Calculated properties

Within r²SCAN+U, NiAs2O4 [P42/mbc] is found to have a mean Ni on-site force constant of 224 N/m, a mean As on-site force constant of 355 N/m and a mean O on-site force constant of 221 N/m.

monoclinic Bi2ZnO4 [C2/m] was studied in r²SCAN+rVV10, where its mean Bi on-site force constant equals 224 N/m, its mean Zn on-site force constant equals 134 N/m and its mean O on-site force constant equals 143 N/m.